Crystal	Symmetry	Method	Volume of the unit cell [Å³]	Number of atoms in the cell
Rb3GaCr2Cl9	P-3m1	r2SCAN+U+rVV10	372.8	15